Simulation summary

wurtzite MgTe, hole carriers; PBEsol on HSE06 bands+SOC; conductivity effective mass along a at room temperature 1.2 m_0; transport effective mass in the c direction at room temperature 0.97 m_0
La2Au3Ga (Imm2, No. 44); DFT (r2SCAN); Ga-site V_zz 9.39 ×10²¹ V/m²; asymmetry parameter of the electric field gradient at Ga 0.37; absolute value of eQV_zz/h at the gallium nucleus 38.8 MHz; maximum gallium nuclear quadrupole resonance (NQR) frequency 19.9 MHz